Calculated properties

Task: estimate the r2SCAN+U result for Fe₇RuO₁₂ (space group P1, triclinic).
Answer: modulus of elasticity in shear 84 GPa and modulus of elasticity in tension 223 GPa